monoclinic OsCd$_2$Na$_3$O$_6$ (C2/m, no. 12); r²SCAN; net spin moment: 0.0 μB/atom
monoclinic Cu$_3$AgO$_4$ (P2/m, no. 10); r²SCAN; ΔE$_f$: -0.6 eV/atom
tetragonal Sn$_4$In$_3$ZnBa$_2$ (P$\bar{4}$m2, no. 115); r²SCAN; orbital-resolved DOS at E$_F$ for Ba 5d (eV⁻¹ per Ba atom): 0.17; orbital-resolved DOS at E$_F$ for Zn 3d (eV⁻¹ per Zn atom): 0.003; orbital-resolved DOS at E$_F$ for In 5s (eV⁻¹ per In atom): 0.080; orbital-resolved DOS at E$_F$ for In 5p (eV⁻¹ per In atom): 0.17; orbital-resolved DOS at E$_F$ for Sn 5s (eV⁻¹ per Sn atom): 0.046; orbital-resolved DOS at E$_F$ for Sn 5p (eV⁻¹ per Sn atom): 0.26
hexagonal YLuO$_3$ (P6$_3$/mmc, no. 194); G0W0@r2SCAN; calculated G₀W₀ gap: 5.33 eV
orthorhombic Rh$_3$Ni$_3$V$_2$ (Pmmm, no. 47); r²SCAN; incompressibility: 235 GPa
monoclinic Au$_2$Th$_3$Si$_4$ (C2/m, no. 12); r²SCAN; mean Th Bader volume: 22.9 Å^3; mean Au Bader volume: 25.1 Å^3; mean Si Bader volume: 18.9 Å^3
monoclinic Cr$_2$F$_5$ (C2/c, no. 15); r2SCAN+U; net spin moment: 0.0 μB/atom
Zr2Ti2In (I4/mmm); r²SCAN; absorption cross section per particle volume (C$_{abs}$/V) for a small sphere immersed in water, 400 to 700 nm: 14 μm²/μm³; absorption cross section per particle volume (C$_{abs}$/V) for a small sphere immersed in water, 700 to 1350 nm: 4.2 μm²/μm³
orthorhombic CoHfSi (Cmcm, no. 63); r²SCAN; Hf 5d electron count per atom (filled states): 3.2; DOS-weighted average of E − E$_F$ over occupied Hf 5d states: -2.57 eV; Co 3d electron count per atom (filled states): 7.9; DOS-weighted average of E − E$_F$ over occupied Co 3d states: -2.02 eV; Si 3p electron count per atom (filled states): 3.0; DOS-weighted average of E − E$_F$ over occupied Si 3p states: -3.94 eV
ScOsB2 (Pnma); Meep, on r2SCAN; wire-grid polarisation extinction ratio for 365 nm light: 33.5 dB; wire-grid polarizer transmittance at 365 nm: 64 %
Ir$_4$Si$_5$ (001) [P2$_1$/m] on a Ge (111) [Fd$\bar{3}$m] substrate; r2SCAN+rVV10 (remark: this method failed a lab check: work of separation); work of interfacial separation: 2.40 J m-2
orthorhombic Rb$_2$Se$_3$ (Cmc2$_1$, no. 36); r2SCAN + spin-orbit coupling (remark: The undoped crystal's own electrons and holes change the coefficient by 10 μV/K or more up to 10¹⁹ per cm³ at 900 K, and the second set's often at heavier doping and lower temperature too. Those values, of which some even have their sign reversed, hang on the gap, and on giving electrons and holes the same relaxation time. r2SCAN usually makes a gap too narrow. HSE06 gives these bands a gap of 1.55 eV); intrinsic carrier density at 600 K: 1.7e+16 per cm³; intrinsic carrier density at 900 K: 7.7e+17 per cm³